| formula | space group | system | method | remark | static dielectric constant | lab value |
|---|---|---|---|---|---|---|
| Ca4ZnCdAs4 | Cm | - | DFT (r2SCAN) | - | 17 | - |
| scheelite-type PbWO4 | I4_1/a, tetragonal | - | HSE06+D3 | D3 may have made this false | 22 | static permittivity = 21.4 (ceramic, microwave frequency) |
| TiSnS4 | I-4 | - | DFT-PBEsol | doubtful | 12 | - |
| fergusonite LaNbO4 | C2/c, monoclinic | - | r²SCAN+D4 | - | 24 | static permittivity = 20 (ceramic, microwave frequency) |
| MnPSe3 | R-3 | - | r²SCAN+rVV10 and PBEsol+U | - | 11 | - |
| KGaC2O6 | R-3, rhombohedral | - | DFT-PBEsol | - | 7 | - |
| NaIO3 | R3c, rhombohedral | - | DFT (r2SCAN) | - | 7 | - |
| Tm2O2(CN2) | P-3m1 | - | DFT (r2SCAN) | - | 11 | - |
| CaGeSeO6 | P312, trigonal | - | DFT-PBEsol | - | 11 | - |
| Li2CdI4 | I-42m, tetragonal | - | DFT-PBEsol | - | 6 | - |
| CsRbAl2S4 | C2, monoclinic | -3% uniaxial strain along [010], other dimensions held | DFT-PBEsol | - | 8 | - |
| AgSc2AsSe2 | I-4m2, tetragonal | - | DFT (r2SCAN) | - | 10 | - |